DFT results

r2SCAN meta-GGA gives LuCl3 (space group R-3c) a magnetic moment of 0.00 μB/formula unit.
r2SCAN+U predicts that the lanthanum copper iron oxide La2CuFeO6 (space group R-3, #148) has a total magnetic moment per formula unit of 7.0 μB.
r2SCAN+rVV10 predicts that TaNb5O8(PO4)4F2 (space group P21/c) has a total magnetic moment per formula unit of 0.00 μB.
r2SCAN meta-GGA predicts that the zinc manganese nitride Zn3Mn4N8 (space group P3m1, #156) (remark: the magnetic order is undecided) has a magnetic moment per formula unit of 10.01 μB.